Simulation summary

With DFT (LDA), we obtain for AlIr₆Fe in P4/mmm (up-up-down spin configuration) (remark: doubtful) an energy relative to the parallel start of -23.41 meV per Fe atom.